Simulation summary

Fe$_3$Te (Pmmn)
functional: r2SCAN
density: 6.96 g cm⁻³
energy relative to the most stable decomposition products: 69 meV/atom
cohesive energy: 4.06 eV per atom
DOS at E$_F$: 0.49 per eV per atom

LaYO$_3$ (Imma), hole transport
functional: HSE06+SOC
Seebeck coefficient (1e+18 cm⁻³ doping, 300 K): 544 μV/K
Seebeck coefficient (1e+19 cm⁻³ doping, 300 K): 348 μV/K
Seebeck coefficient (1e+20 cm⁻³ doping, 300 K): 169 μV/K
Seebeck coefficient (1e+21 cm⁻³ doping, 300 K): 87 μV/K

Ca$_2$Bi (P4/nmm)
functional: r²SCAN+rVV10
density of states at the Fermi level: 0.11 per eV per atom

tetragonal InGaSb$_2$(112) [zincblende (110)] with a tetragonal AgGaTe$_2$(110) overlayer, fit 2
functional: r²SCAN+rVV10
interfacial separation energy per unit area: 0.95 J/m2
minimum distance across the interface: 2.65 Å
interface dipole energy: 0.20 eV

(10$\bar{1}$4) BaTa$_2$V$_2$O$_{11}$ surface (R$\bar{3}$m), half a layer of Ta$_2$O$_6$ termination above V
functional: r2SCAN
surface energy: 0.75 J/m2

Cd2SnSiAs4 (I-4), (101) surface, ending in As over Cd, from the bulk band edges
functional: HSE06
E$_{vac}$ − E$_{CBM}$: 4.25 eV

IrCuZn$_6$ (Pmm2), V$_{Cu}^{0}$ center, 32-site supercell, all Δμ = 0 relative to the elemental phases
functional: HSE06
remark: doubtful: it includes the strain energy of another functional's geometry
ΔE$_f$: 0.56 eV

K2VTe3O12 (R-3m), (12-32) surface
functional: r2SCAN
surface energy: 0.76 J/m2

NiRh$_2$ (Immm)
functional: r²SCAN+SOC
magnetocrystalline anisotropy coefficient: 1.85 MJ/m³
magnetic anisotropy energy (MAE): 0.15 meV per magnetic atom
magnetic anisotropy field H$_K$: 9.1 T
κ (magnetic hardness): 2.99
theoretical maximum energy product: 52 kJ/m³
net spin magnetization: 0.51 T

OsBe$_3$ (I4/mmm)
functional: r2SCAN
energy above hull (E$_{hull}$): 8 meV/atom
cohesive energy: 5.20 eV per atom
density: 9.54 g cm⁻³
formation energy with SOC: -0.316 eV per atom

Mn$_3$Fe (P4/mmm)
functional: r2SCAN
E$_{form}$: 0.05 eV per atom

barbosalite (Fe$_3$(PO$_4$)$_2$(OH)$_2$), 300 K
functional: r²SCAN+U
lattice thermal conductivity κ$_L$ of an individual 100 nm crystallite along the a axis: 3.0 W m-1 K-1
b-axis κ$_{ph}$ within one 100 nm crystallite: 3.0 W m-1 K-1
lattice thermal conductivity along the c axis within a single 100 nm grain: 2.3 W m-1 K-1